First-principles data

compound, space group, theory, volume of the unit cell (Z = 2) [Å³], volume per atom [Å³]
Ca2ZnO3, "Immm, orthorhombic", DFT-r2SCAN, 154.0, 12.83